First-principles data

Sr2La3CuFe4O15 [R-3m, #166] by DFT-HSE06 => computed bandgap Eg for a single spin orientation 2.80 eV
Ca2YMn3O9 [Pnma, #62] by DFT-HSE06 => computed bandgap Eg for a single spin orientation 4.26 eV